First-principles data

C3GaNSi3 (#6)
functional: r2SCAN
refractive index for light polarized along the b axis: 2.480
refractive index n for polarisation along θ = 1° from z, φ = 0° from x: 2.486
refractive index n for polarisation along θ = 89° from z, φ = 180° from x: 2.540

Cu3Se2TaTe2 (#35)
functional: r2SCAN
refractive index for light polarized along the a axis: 2.869
refractive index for light polarized along the b axis: 2.759
refractive index for polarisation parallel to the c-axis: 2.766

minyulite (KAl2(PO4)2(OH)·4H2O)
functional: r2SCAN
refractive index for light polarized along the a axis: 1.556
refractive index for light polarized along the b axis: 1.563
refractive index for polarisation parallel to the c-axis: 1.553
lab value: refractive index = 1.534 (minyulite, at 589 nm, middle principal value), refractive index = 1.531 (minyulite, at 589 nm, least principal value)

Bi3GaS6 (#36)
functional: r2SCAN
refractive index for light polarized along the a axis: 3.364
refractive index for light polarized along the b axis: 3.276
refractive index for polarisation parallel to the c-axis: 3.313

BaZnOTe (P63mc)
functional: r2SCAN and r2SCAN+rVV10
refractive index for light polarized perpendicular to the c axis: 2.518
refractive index for polarisation parallel to the c-axis: 2.118

GeSe4Sr3 (#25)
functional: r2SCAN
refractive index for light polarized along the a axis: 2.780
refractive index for light polarized along the b axis: 2.501
refractive index for polarisation parallel to the c-axis: 2.455

BeTe4Zn3 (#121)
functional: r2SCAN
refractive index for light polarized perpendicular to the c axis: 2.764
refractive index for polarisation parallel to the c-axis: 2.749